Computed values

PdGa₃ (space group Pnma) by DFT (r2SCAN) → plasma frequency 5.60 eV, rms Fermi velocity 8.23 ×10⁵ m/s, resistivity times mean free path 13.8 ×10⁻¹⁶ Ω m², lowest plasma frequency 5.39 eV, highest plasma frequency 5.83 eV, resistivity times mean free path along best axis 13.2 ×10⁻¹⁶ Ω m²
LaIrZn₂ (space group R3m) by DFT (r2SCAN) → plasma frequency 4.34 eV, rms Fermi velocity 4.93 ×10⁵ m/s, resistivity times mean free path 13.9 ×10⁻¹⁶ Ω m², lowest plasma frequency 3.44 eV, highest plasma frequency 4.72 eV, resistivity times mean free path along best axis 11.9 ×10⁻¹⁶ Ω m²
La4PtSe2S (space group P2/m) by r²SCAN+rVV10 → plasma frequency 2.47 eV, rms Fermi velocity 3.36 ×10⁵ m/s, resistivity times mean free path 29.5 ×10⁻¹⁶ Ω m², lowest plasma frequency 1.95 eV, highest plasma frequency 2.89 eV, resistivity times mean free path along best axis 22.8 ×10⁻¹⁶ Ω m²
Y₆Mg₅Sb (space group Cmmm) by DFT (r2SCAN) → plasma frequency 2.35 eV, rms Fermi velocity 2.76 ×10⁵ m/s, resistivity times mean free path 26.3 ×10⁻¹⁶ Ω m², lowest plasma frequency 1.92 eV, highest plasma frequency 2.69 eV, resistivity times mean free path along best axis 20.3 ×10⁻¹⁶ Ω m²
VCo₆Si (space group P4/mmm) by DFT (r2SCAN) → plasma frequency 3.80 eV, rms Fermi velocity 2.51 ×10⁵ m/s, resistivity times mean free path 9.37 ×10⁻¹⁶ Ω m², lowest plasma frequency 3.49 eV, highest plasma frequency 4.37 eV, resistivity times mean free path along best axis 6.67 ×10⁻¹⁶ Ω m²
Ca4YZn5 (space group P4/mmm) by DFT (r2SCAN) → plasma frequency 4.91 eV, rms Fermi velocity 6.01 ×10⁵ m/s, resistivity times mean free path 13.0 ×10⁻¹⁶ Ω m², lowest plasma frequency 4.54 eV, highest plasma frequency 5.09 eV, resistivity times mean free path along best axis 12.0 ×10⁻¹⁶ Ω m²
CaYAg₂ (space group P4/mmm) by DFT (r2SCAN) → plasma frequency 5.49 eV, rms Fermi velocity 6.25 ×10⁵ m/s, resistivity times mean free path 10.8 ×10⁻¹⁶ Ω m², lowest plasma frequency 5.48 eV, highest plasma frequency 5.50 eV, resistivity times mean free path along best axis 10.8 ×10⁻¹⁶ Ω m²
Zr₂PtAu (space group P2₁/m) by DFT (r2SCAN) → plasma frequency 3.71 eV, rms Fermi velocity 4.04 ×10⁵ m/s, resistivity times mean free path 15.7 ×10⁻¹⁶ Ω m², lowest plasma frequency 2.70 eV, highest plasma frequency 4.41 eV, resistivity times mean free path along best axis 11.6 ×10⁻¹⁶ Ω m²
Sc₄NiC₂Bi (space group P6̄m2) by DFT (r2SCAN) → plasma frequency 3.62 eV, rms Fermi velocity 4.99 ×10⁵ m/s, resistivity times mean free path 24.7 ×10⁻¹⁶ Ω m², lowest plasma frequency 0.80 eV, highest plasma frequency 4.40 eV, resistivity times mean free path along best axis 17.1 ×10⁻¹⁶ Ω m²
LaFeCoB₂ (space group I4̄m2) by DFT (r2SCAN) → plasma frequency 2.66 eV, rms Fermi velocity 3.48 ×10⁵ m/s, resistivity times mean free path 25.1 ×10⁻¹⁶ Ω m², lowest plasma frequency 2.64 eV, highest plasma frequency 2.71 eV, resistivity times mean free path along best axis 24.5 ×10⁻¹⁶ Ω m²
CuAu₅Ga₄ (space group C2/m) by DFT (r2SCAN) → plasma frequency 5.94 eV, rms Fermi velocity 8.78 ×10⁵ m/s, resistivity times mean free path 12.9 ×10⁻¹⁶ Ω m², lowest plasma frequency 5.57 eV, highest plasma frequency 6.20 eV, resistivity times mean free path along best axis 11.5 ×10⁻¹⁶ Ω m²
Ba₂Mg₂Pd (space group C2/c) by DFT (r2SCAN) → plasma frequency 2.15 eV, rms Fermi velocity 2.91 ×10⁵ m/s, resistivity times mean free path 33.3 ×10⁻¹⁶ Ω m², lowest plasma frequency 1.98 eV, highest plasma frequency 2.41 eV, resistivity times mean free path along best axis 28.7 ×10⁻¹⁶ Ω m²
Fe3NiP8 (space group P2/m) by DFT (r2SCAN) → plasma frequency 2.16 eV, rms Fermi velocity 4.24 ×10⁵ m/s, resistivity times mean free path 47.8 ×10⁻¹⁶ Ω m², lowest plasma frequency 0.41 eV, highest plasma frequency 3.39 eV, resistivity times mean free path along best axis 19.5 ×10⁻¹⁶ Ω m²
MoCr₂₂C₆ (space group Fm3̄m) by DFT (r2SCAN) → plasma frequency 1.04 eV, rms Fermi velocity 0.86 ×10⁵ m/s, resistivity times mean free path 42.3 ×10⁻¹⁶ Ω m²
Pd₂ZnIn (space group P4/mmm) by DFT (r2SCAN) → plasma frequency 7.00 eV, rms Fermi velocity 8.83 ×10⁵ m/s, resistivity times mean free path 9.40 ×10⁻¹⁶ Ω m², lowest plasma frequency 6.69 eV, highest plasma frequency 7.58 eV, resistivity times mean free path along best axis 9.30 ×10⁻¹⁶ Ω m²
NbZn₁₆ (space group Cmcm) by DFT (r2SCAN) → plasma frequency 3.09 eV, rms Fermi velocity 4.96 ×10⁵ m/s, resistivity times mean free path 28.3 ×10⁻¹⁶ Ω m², lowest plasma frequency 2.59 eV, highest plasma frequency 3.58 eV, resistivity times mean free path along best axis 23.7 ×10⁻¹⁶ Ω m²